Computed values

CuNb4Te2Se6 (space group P6_3mc)
functional: r²SCAN
bulk modulus: 49 GPa